Within r2SCAN meta-GGA, Sn2Pt7Ba3 (R-3m, no. 166) is found to have a mean atoms-in-molecules (AIM) charge on Ba of 1.28 e, a mean atoms-in-molecules (AIM) charge on Pt of -0.75 e and a mean atoms-in-molecules (AIM) charge on Sn of 0.72 e.
Within r²SCAN+rVV10, Rb3AgU2Se6 (C2/m) is found to have a net spin moment of 0.33 μ_B/atom.
Within r²SCAN with the coupling to phonons, Sc4GeS3 (P4/mmm, no. 123) (spin-orbit: if heavy) is found to have a r2SCAN electronic specific heat coefficient γ, including any spin-orbit correction of 12.21 mJ/(mol K²).
The (1 0 0) face of PbSe3 (P21/m, no. 11) was studied in r²SCAN+rVV10, where its γ_surf equals 0.22 J/m^2.
Within HSE03, SrPt2GaAl (I-4m2) is found to have a density of states within about 0.2 eV of the Fermi energy of 0.416 states/eV per atom.
fcc Fe was studied in r2SCAN meta-GGA, where its ρ_calc equals 7.65 g cm⁻³, its energy relative to competing phases equals 101 meV/atom and its DOS at the Fermi level equals 0.76 per eV per atom. In experiments on it, the density is 7.65 g/cm³ (γ, fcc, high-temperature phase).
Within the study of adsorption in HSE06+D4 (starting from r²SCAN+rVV10's structures), the (1 0 0) face of LaAs2P3 (P21/m, no. 11) is found to have an oxygen adsorption energy E_ads at the HSE06-D4 level of -0.26 eV, a sulfur adsorption energy E_ads at the HSE06-D4 level of -0.83 eV and a HSE06+D4 adsorption energy difference (O minus S) of 0.574 eV.
MoIn6O12 (R-3, no. 148) was studied in r2SCAN meta-GGA, where its average electron effective mass equals 4.60 m_e.
Within r2SCAN meta-GGA, Sn4Pt3PdSr2 (P-4m2, no. 115) is found to have an orbital-resolved DOS at EF for Sr 4d (eV⁻¹ per Sr atom) of 0.42, an orbital-resolved DOS at EF for Pd 4d (eV⁻¹ per Pd atom) of 0.25, an orbital-resolved DOS at EF for Pt 5d (eV⁻¹ per Pt atom) of 0.25, an orbital-resolved DOS at EF for Sn 5s (eV⁻¹ per Sn atom) of 0.043 and an orbital-resolved DOS at EF for Sn 5p (eV⁻¹ per Sn atom) of 0.46.
Sn3Au3K (Pmmn, no. 59) was studied in r2SCAN meta-GGA, where its calculated electronic band gap Eg with SOC included equals 0.00 eV.
Within r²SCAN+rVV10, the (10-10) face of AgI (P-3m1, no. 164) (remark: perhaps lowered by a distortion) is found to have a γ_surf of 0.21 J/m^2.
Fe3MnBi4O12 (P1, no. 1) was studied in r²SCAN+rVV10, where its bulk modulus equals 117 GPa.